La2NiPt3Ga4 (P-4m2) by r²SCAN => Pt 5d orbital occupancy per atom 8.9, occupied Pt 5d band center relative to the Fermi level -3.66 eV, Ga 4s orbital occupancy per atom 1.2, occupied Ga 4s band center relative to the Fermi level -6.76 eV, Ga 4p orbital occupancy per atom 2.1, occupied Ga 4p band center relative to the Fermi level -3.11 eV
Ba2Ag2AsP (#187), mobile electrons by HSE06 + spin-orbit coupling => Seebeck coefficient α for a doping density of 1e+18/cm³ at 900 K -150 uV/K, Seebeck coefficient α for a doping density of 1e+19/cm³ at 900 K -516 uV/K, Seebeck coefficient α for a doping density of 1e+20/cm³ at 900 K -339 uV/K, Seebeck coefficient α for a doping density of 1e+21/cm³ at 900 K -161 uV/K